Formula & Symmetry & System & Functional & Remark & Result & experiment \\
\hline
aluminium antimonide (AlSb) & P4_2/mnm & - & DFT-r2SCAN & - & hole eff. mass (directional harmonic avg.) 0.330 m_0 & AlSb (zincblende, F-43m): hole mass = 0.4 m_e (300 K) \\
Ba2GeO2Te2 & P2_1/m & - & DFT (LDA) & doubtful & hole eff. mass (directional harmonic avg.) 0.731 m_0 & - \\
SnMgCs2Cl6 & Fm-3m & - & DFT-r2SCAN & - & hole eff. mass (directional harmonic avg.) 1.364 m_0 & - \\
Zn2Ca2S3Se & P3m1 & - & GLLB-SC & - & hole eff. mass (directional harmonic avg.) 0.477 m_0 & - \\
Zn6MgS6Se & R3m & - & SG4 & - & hole eff. mass (directional harmonic avg.) 0.419 m_0 & - \\
MgBa2Sb2 & Cmc2_1 & - & DFT-r2SCAN & - & hole eff. mass (directional harmonic avg.) 0.390 m_0 & - \\
BiVY2O8 & I-4m2 & - & DFT-r2SCAN & doubtful & hole eff. mass (directional harmonic avg.) 5.440 m_0 & - \\
HfAlScMgN4 & P2/m & - & DFT-PBEsol & - & hole eff. mass (directional harmonic avg.) 0.605 m_0; G_VRH 148.0 GPa; Hill-averaged Young's modulus 361.1 GPa; frequency of the highest optical mode at Γ in the computed cell 665.5 cm^-1; formation energy referenced to the P2/m phases of MgSc2HfN4 and MgAl2HfN4 59.44 meV/atom; Poisson's ratio (Voigt–Reuss–Hill average) 0.220 & - \\
Pb3Te2Br2 & P-1 & - & DFT-PBEsol & doubtful & hole eff. mass (directional harmonic avg.) 0.440 m_0 & - \\
GaAl2P3 & P3m1 & - & WC & - & hole eff. mass (directional harmonic avg.) 0.285 m_0 & - \\
Rb4SeTe & R-3m & - & vdW-DF3-opt1 & doubtful & hole eff. mass (directional harmonic avg.) 2.273 m_0 & - \\
P2Te2O7 & C2/m & - & DFT-r2SCAN & doubtful & hole eff. mass (directional harmonic avg.) 1.659 m_0 & - \\
GaY2ScN4 & Cmmm & - & LAK & - & hole eff. mass (directional harmonic avg.) 0.393 m_0 & - \\
diantimony trisulfide (Sb2S3) & P2_1/m & sheet, 3-layer-thick film & r2SCAN+D3(BJ) & - & hole eff. mass (directional harmonic avg.) 0.205 m_0 & - \\
B6As5Sb & Pm & - & TASK & - & hole eff. mass (directional harmonic avg.) 0.201 m_0 & - \\
CsKPtTe2 & Imm2 & - & DFT-r2SCAN & doubtful & hole eff. mass (directional harmonic avg.) 0.977 m_0 & - \\
CdAg2O4 & I4_1/a & - & DFT-r2SCAN & doubtful & hole eff. mass (directional harmonic avg.) 1.984 m_0 & - \\